FePtSbO6 (P-31c), (10-12) surface, ending in 2 O over 2 O and PtSb by r2SCAN+U => surface energy γ 1.22 J/m²
ThCr2Si2-type Ir2HoSi2, (101) face, top layer a half layer of Ho, then Ir by r2SCAN => surface energy γ 2.26 J/m²
Na2LiRhH6 (Fm-3m), (110) surface, 10.2 Å film by LDA (remark: doubtful: it includes the strain energy of another functional's geometry) => surface energy γ 0.62 J/m²
Sn2Au2CuAg (Immm, orthorhombic), (001) face, d_slab = 20.3 Å by PBEsol => surface energy γ 0.79 J/m²
CoLaN3 (C2/m, monoclinic), (010) face, d_slab = 4.0 Å by PET-MAD-S 1.6+D3(BJ) (machine-learned potential) => surface energy γ 0.96 J/m²
Sc2BeCO2 (P6_3mc, hexagonal), (10-10) face by r2SCAN => surface energy γ 1.41 J/m²
Sn2In2Co3 (Immm, orthorhombic), (010) face by r2SCAN => surface energy γ 0.97 J/m²
Rb2TiF5 (Immm), (010) surface, 15.8 Å film by LDA (remark: doubtful: it includes the strain energy of another functional's geometry) => surface energy γ 0.55 J/m²